Computed values

- NdMnB2O8 in P-1: r2SCAN+rVV10 cell volume V 310.3 Å³, number of formula units Z 2
- W₂SSe₃ in Cm: GFN1-xTB (tight binding) cell volume V 439.9 Å³, number of formula units Z 4
- ZnAt₂O₆ in P2₁: DFT (r2SCAN) cell volume V (Z = 2) 254.7 Å³
- Ga₄CoIrSc₂ in Amm2: DFT (PBEsol) cell volume V 252.5 Å³, number of atoms in the cell 16, volume per atom 15.78 Å³
- cinnabar-type HgSe in P3₁21: HSEsol cell volume V (6 atoms) 154.8 Å³, volume per atom 25.80 Å³
- Co5Cu3 in Fmm2: DFT (PBEsol) cell volume V (Z = 4) 344.0 Å³
- TiHfH₃ in R3m: DFT (PBEsol) cell volume V (hexagonal axes) 138.2 Å³, number of atoms in the cell 15, volume per atom 9.210 Å³
- Rh₇Ir in Fm3̄m: rMS-RPBEl cell volume V 438.9 Å³, number of formula units Z 4